First-principles data

When CFeLi$_3$O$_7$P (#11) is calculated with r2SCAN+U shifted to the HSE06 gap, the direct-transition absorption onset at α = 1 × 10⁴ cm⁻¹ is 5.99 eV, the computed E$_{onset}$ − E$_g$ is 1.77 eV, the α$_{dir}$(589 nm) is 0.00 per μm and the ideal solar cell efficiency for a 0.5 μm thick absorber with direct absorption only is 0.0 %.
We ran r2SCAN+U shifted to the HSE06 gap on C$_2$CeO$_6$Tl (#15) and found that its direct-transition absorption onset at α = 1 × 10⁴ cm⁻¹ is 5.48 eV, its computed E$_{onset}$ − E$_g$ is 1.03 eV, its direct-transition absorption onset at α = 10 × 10⁴ cm⁻¹ is 7.34 eV, its α$_{dir}$(589 nm) is 0.00 per μm and its ideal solar cell efficiency for a 0.5 μm thick absorber with direct absorption only is 0.0 %.
When BBrO$_3$Pb$_2$ (#150) is calculated with r2SCAN shifted to the HSE06 gap, the direct-transition absorption onset at α = 1 × 10⁴ cm⁻¹ is 4.40 eV, the computed E$_{onset}$ − E$_g$ is 0.12 eV, the direct-transition absorption onset at α = 10 × 10⁴ cm⁻¹ is 4.67 eV, the α$_{dir}$(589 nm) is 0.00 per μm and the ideal solar cell efficiency for a 0.5 μm thick absorber with direct absorption only is 0.0 %.
When Cl$_5$P$_4$S$_6$Ta (#2) is calculated with r2SCAN+rVV10 shifted to the HSE06 gap, the direct-transition absorption onset at α = 1 × 10⁴ cm⁻¹ is 3.03 eV, the computed E$_{onset}$ − E$_g$ is 0.05 eV, the direct-transition absorption onset at α = 10 × 10⁴ cm⁻¹ is 3.14 eV, the α$_{dir}$(589 nm) is 0.00 per μm and the ideal solar cell efficiency for a 0.5 μm thick absorber with direct absorption only is 4.2 %.
We ran r2SCAN shifted to the HSE06 gap on C$_3$CdKN$_3$O$_3$ (#62) and found that its direct-transition absorption onset at α = 1 × 10⁴ cm⁻¹ is 6.07 eV, its computed E$_{onset}$ − E$_g$ is 0.34 eV, its direct-transition absorption onset at α = 10 × 10⁴ cm⁻¹ is 6.53 eV, its α$_{dir}$(589 nm) is 0.00 per μm and its ideal solar cell efficiency for a 0.5 μm thick absorber with direct absorption only is 0.0 %.
We ran r2SCAN shifted to the HSE06 gap on SrGa2S4 (Cccm) and found that its direct-transition absorption onset at α = 1 × 10⁴ cm⁻¹ is 4.63 eV, its computed E$_{onset}$ − E$_g$ is 0.77 eV, its direct-transition absorption onset at α = 10 × 10⁴ cm⁻¹ is 4.81 eV, its α$_{dir}$(589 nm) is 0.00 per μm and its ideal solar cell efficiency for a 0.5 μm thick absorber with direct absorption only is 0.0 %.
We ran r2SCAN shifted to the HSE06 gap on O$_8$Rb$_4$TlY$_3$ (#166) and found that its direct-transition absorption onset at α = 1 × 10⁴ cm⁻¹ is 3.36 eV, its computed E$_{onset}$ − E$_g$ is 0.47 eV, its direct-transition absorption onset at α = 10 × 10⁴ cm⁻¹ is 4.01 eV, its α$_{dir}$(589 nm) is 0.00 per μm and its ideal solar cell efficiency for a 0.5 μm thick absorber with direct absorption only is 1.6 %.
When Ag$_3$C$_6$CdKN$_6$ (#149) is calculated with r2SCAN shifted to the HSE06 gap, the direct-transition absorption onset at α = 1 × 10⁴ cm⁻¹ is 3.56 eV, the computed E$_{onset}$ − E$_g$ is 0.00 eV, the direct-transition absorption onset at α = 10 × 10⁴ cm⁻¹ is 3.77 eV, the α$_{dir}$(589 nm) is 0.00 per μm and the ideal solar cell efficiency for a 0.5 μm thick absorber with direct absorption only is 1.0 %.
When Na2BiIO6 (P2_1/c) is calculated with r2SCAN shifted to the HSE06 gap, the direct-transition absorption onset at α = 1 × 10⁴ cm⁻¹ is 3.48 eV, the computed E$_{onset}$ − E$_g$ is 0.65 eV, the direct-transition absorption onset at α = 10 × 10⁴ cm⁻¹ is 3.59 eV, the α$_{dir}$(589 nm) is 0.00 per μm and the ideal solar cell efficiency for a 0.5 μm thick absorber with direct absorption only is 1.1 %.
We ran r2SCAN shifted to the HSE06 gap on H$_{12}$Ir$_2$Ra$_3$ (#164) and found that its direct-transition absorption onset at α = 1 × 10⁴ cm⁻¹ is 4.48 eV, its computed E$_{onset}$ − E$_g$ is 0.20 eV, its direct-transition absorption onset at α = 10 × 10⁴ cm⁻¹ is 5.15 eV, its α$_{dir}$(589 nm) is 0.00 per μm and its ideal solar cell efficiency for a 0.5 μm thick absorber with direct absorption only is 0.0 %.
When C$_8$H$_{12}$N$_2$O$_5$ (#2) is calculated with r2SCAN+rVV10 shifted to the HSE06 gap, the direct-transition absorption onset at α = 1 × 10⁴ cm⁻¹ is 6.11 eV, the computed E$_{onset}$ − E$_g$ is 0.13 eV, the direct-transition absorption onset at α = 10 × 10⁴ cm⁻¹ is 7.51 eV, the α$_{dir}$(589 nm) is 0.00 per μm and the ideal solar cell efficiency for a 0.5 μm thick absorber with direct absorption only is 0.0 %.
We ran r2SCAN+rVV10 shifted to the HSE06 gap on C$_8$H$_8$OS (#14) and found that its direct-transition absorption onset at α = 1 × 10⁴ cm⁻¹ is 2.78 eV, its computed E$_{onset}$ − E$_g$ is 0.02 eV, its direct-transition absorption onset at α = 10 × 10⁴ cm⁻¹ is 2.80 eV, its α$_{dir}$(589 nm) is 0.00 per μm and its ideal solar cell efficiency for a 0.5 μm thick absorber with direct absorption only is 7.4 %.
We ran r2SCAN+rVV10 shifted to the HSE06 gap on Cl$_2$O$_4$Sr (#68) and found that its direct-transition absorption onset at α = 1 × 10⁴ cm⁻¹ is 4.97 eV, its computed E$_{onset}$ − E$_g$ is 0.92 eV, its direct-transition absorption onset at α = 10 × 10⁴ cm⁻¹ is 5.70 eV, its α$_{dir}$(589 nm) is 0.00 per μm and its ideal solar cell efficiency for a 0.5 μm thick absorber with direct absorption only is 0.0 %.
We ran r2SCAN+rVV10 shifted to the HSE06 gap on RbK2TaSe4 (I-42m) and found that its direct-transition absorption onset at α = 1 × 10⁴ cm⁻¹ is 2.84 eV, its computed E$_{onset}$ − E$_g$ is 0.04 eV, its direct-transition absorption onset at α = 10 × 10⁴ cm⁻¹ is 3.20 eV, its α$_{dir}$(589 nm) is 0.00 per μm and its ideal solar cell efficiency for a 0.5 μm thick absorber with direct absorption only is 6.5 %.
When GaNaO$_4$Zn$_2$ (#121) is calculated with r2SCAN shifted to the HSE06 gap, the direct-transition absorption onset at α = 1 × 10⁴ cm⁻¹ is 3.39 eV, the computed E$_{onset}$ − E$_g$ is 0.04 eV, the direct-transition absorption onset at α = 10 × 10⁴ cm⁻¹ is 4.05 eV, the α$_{dir}$(589 nm) is 0.00 per μm and the ideal solar cell efficiency for a 0.5 μm thick absorber with direct absorption only is 1.7 %.
We ran r2SCAN shifted to the HSE06 gap on K2MgF4 (I4/mmm) and found that its direct-transition absorption onset at α = 1 × 10⁴ cm⁻¹ is 9.01 eV, its computed E$_{onset}$ − E$_g$ is 0.17 eV, its direct-transition absorption onset at α = 10 × 10⁴ cm⁻¹ is 9.60 eV, its α$_{dir}$(589 nm) is 0.00 per μm and its ideal solar cell efficiency for a 0.5 μm thick absorber with direct absorption only is 0.0 %.
We ran r2SCAN+rVV10 shifted to the HSE06 gap on As$_2$BaS$_4$ (#9) and found that its direct-transition absorption onset at α = 1 × 10⁴ cm⁻¹ is 2.91 eV, its computed E$_{onset}$ − E$_g$ is 0.10 eV, its direct-transition absorption onset at α = 10 × 10⁴ cm⁻¹ is 3.24 eV, its α$_{dir}$(589 nm) is 0.00 per μm and its ideal solar cell efficiency for a 0.5 μm thick absorber with direct absorption only is 5.5 %.
We ran r2SCAN+rVV10 shifted to the HSE06 gap on yellow-phase CsI$_3$Pb and found that its direct-transition absorption onset at α = 1 × 10⁴ cm⁻¹ is 3.29 eV, its computed E$_{onset}$ − E$_g$ is 0.09 eV, its direct-transition absorption onset at α = 10 × 10⁴ cm⁻¹ is 3.94 eV, its α$_{dir}$(589 nm) is 0.00 per μm and its ideal solar cell efficiency for a 0.5 μm thick absorber with direct absorption only is 2.2 %.
We ran r2SCAN shifted to the HSE06 gap on Na2SrThF8 (I-4m2) and found that its direct-transition absorption onset at α = 1 × 10⁴ cm⁻¹ is 9.32 eV, its computed E$_{onset}$ − E$_g$ is 0.33 eV, its direct-transition absorption onset at α = 10 × 10⁴ cm⁻¹ is 9.47 eV, its α$_{dir}$(589 nm) is 0.00 per μm and its ideal solar cell efficiency for a 0.5 μm thick absorber with direct absorption only is 0.0 %.
When NASICON-type AgO$_{12}$P$_3$Zr$_2$ is calculated with r2SCAN shifted to the HSE06 gap, the direct-transition absorption onset at α = 1 × 10⁴ cm⁻¹ is 5.95 eV, the computed E$_{onset}$ − E$_g$ is 0.13 eV, the direct-transition absorption onset at α = 10 × 10⁴ cm⁻¹ is 6.67 eV, the α$_{dir}$(589 nm) is 0.00 per μm and the ideal solar cell efficiency for a 0.5 μm thick absorber with direct absorption only is 0.0 %.
When Br$_6$CsNa$_2$Sb (#146) is calculated with r2SCAN+rVV10 shifted to the HSE06 gap, the direct-transition absorption onset at α = 1 × 10⁴ cm⁻¹ is 3.93 eV, the computed E$_{onset}$ − E$_g$ is 0.01 eV, the direct-transition absorption onset at α = 10 × 10⁴ cm⁻¹ is 3.93 eV, the α$_{dir}$(589 nm) is 0.00 per μm and the ideal solar cell efficiency for a 0.5 μm thick absorber with direct absorption only is 0.1 %.
We ran r2SCAN shifted to the HSE06 gap on Y4(Te4O10)(SO4)4 (P-1) and found that its direct-transition absorption onset at α = 1 × 10⁴ cm⁻¹ is 5.25 eV, its computed E$_{onset}$ − E$_g$ is 0.11 eV, its direct-transition absorption onset at α = 10 × 10⁴ cm⁻¹ is 5.40 eV, its α$_{dir}$(589 nm) is 0.00 per μm and its ideal solar cell efficiency for a 0.5 μm thick absorber with direct absorption only is 0.0 %.